DFT results

Task: estimate the PBEsol result for K2NiF4-type CrSr2O4.
Answer: unit cell volume 176.2 Å³, number of atoms in the cell 14 and volume per atom 12.59 Å³

Q: What does PBEsol give for CoMgGe (space group #129)?
A: The unit cell volume (Z = 2) is 90.36 Å³.

Q: What does r²SCAN give for hcp zinc (space group #194)?
A: The conventional cell volume (2 atoms) is 29.18 Å³.

Task: estimate the PET-OMat-S (machine-learned potential) result for CoRu7 (space group #38).
Answer: cell volume V 214.4 Å³ and number of atoms in the cell 16

Task: estimate the PET-MAD-S 1.6 (machine-learned potential) result for Ga2Al2InP3As2 (space group #8).
Answer: cell volume 447.5 Å³ and number of formula units Z 2

Task: estimate the PET-OMat-S (machine-learned potential) result for Ti2Se3 (space group P21/m).
Answer: unit cell volume (Z = 2) 205.8 Å³ and volume per atom 20.58 Å³

Task: estimate the r²SCAN+U result for Sr7Mn3F20 (space group R-3m).
Answer: conventional cell volume (hexagonal axes) 1333 Å³ and number of formula units Z 3

Task: estimate the MACE-MPA-0 (machine-learned potential) result for Co2MnB (space group #62).
Answer: volume of the unit cell (16 atoms) 154.4 Å³ and volume per atom 9.650 Å³

Task: estimate the r²SCAN result for Cr2ThGe2 (space group #139).
Answer: volume of the unit cell 189.8 Å³ and number of formula units Z 2

Q: What does HSE06 give for full-Heusler MnRu2Si?
A: The volume of the conventional unit cell is 204.0 Å³ and the number of atoms in the cell is 16.

Task: estimate the PBEsol result for MnScCsI6 (space group #149).
Answer: conventional cell volume (Z = 1) 405.3 Å³ and volume per atom 45.04 Å³

Task: estimate the PBEsol result for CuSr2F6 (space group #64).
Answer: unit cell volume 533.1 Å³ and number of atoms in the cell 36

Q: What does LDA give for ordered Cd0.75Mg0.25Se (space group #121)?
A: The volume of the unit cell is 434.2 Å³ and the number of atoms in the cell is 16.

Q: What does HSE06 give for CuMoZr2 (space group #123)?
A: The conventional cell volume (4 atoms) is 72.38 Å³.

Q: What does PET-OMAD-S (machine-learned potential) give for Mo3Ta (space group #225)?
A: The cell volume V is 252.8 Å³ and the number of atoms in the cell is 16.

Task: estimate the PBE result for Pb4TeSe3 (space group Pm-3m).
Answer: unit cell volume 254.8 Å³, number of formula units Z 1 and volume per atom 31.85 Å³